crystal; space group; system; theory; remark; result
K2Sn2O3; C2/m; -; HSE06, with r²SCAN's spin-orbit correction; -; calculated band gap in the photodiode 1.73 eV
HfCdMg2; P4/mmm; -; PBEsol; without LO-TO splitting; highest zone-center phonon 280 cm⁻¹
Na2CaHfSe4; P2/m; -; r²SCAN shifted to the HSE06 gap; -; "calculated onset above band gap 0.18 eV; onset of direct absorption at 10 per μm 3.17 eV; direct absorption at 589 nm 1.9 per μm; efficiency of an ideal solar cell 0.5 μm thick by direct absorption 21.0 %"
AlSCl; P3m1; freestanding sheet, 1 layer; r²SCAN+D3(BJ); doubtful; surface electron affinity 4.1 eV
Cr2AlSi3; P4mm; -; r2SCAN; -; "field gradient Vzz (Al) -1.50 ×10²¹ V/m²; field gradient's asymmetry (Al) 0.00; quadrupole coupling size (Al) 5.31 MHz; highest NQR line (Al) 1.59 MHz"
K2BaAl3Si3; P63/mcm; face: (0 0 1); r2SCAN; -; "mean surface energy of the equilibrium shape 0.73 J/m²; flatness of the equilibrium shape 1.26; elongation of the equilibrium shape 1; sphericity of the equilibrium shape 0.95; formation energy of a 5 nm particle -0.053 eV per atom; share of the equilibrium shape on {0001} 15 %"
La6Au2N; P21/c; -; r2SCAN; -; "electrons per atom (filled shells, La 5d) 2.1; band centre from the Fermi level (filled shells, La 5d) -1.51 eV; electrons per atom (filled shells, La 4f) 0.1; band centre from the Fermi level (filled shells, La 4f) -1.75 eV; electrons per atom (filled shells, Au 5d) 9.4; band centre from the Fermi level (filled shells, Au 5d) -5.06 eV"
Cs2KHgCl5; Cmc21; -; r²SCAN+rVV10; -; "energy above hull 37 meV/atom; cohesive energy 2.92 eV/atom; density 3.83 g/cm³; formation energy with spin-orbit coupling -1.826 eV/atom"